Calculated properties

Q: What does r²SCAN give for Tm6Fe2Cd (space group Immm, orthorhombic) (remark: 4f moments left out)?
A: The largest local moment is 2.33 μ_B, the J_s is 0.12 T, the magnitude of the spin polarization at the Fermi level is 14 % and the energy of the lowest non-ferromagnetic order relative to the ferromagnetic state is 11 meV per magnetic atom.

Task: estimate the r²SCAN result for Cs7Rb2OTe (space group Cmcm, orthorhombic) (remark: the magnetic order is undecided).
Answer: largest local moment 0.03 μ_B, J_s 0.01 T and magnitude of the spin polarization at the Fermi level 9 %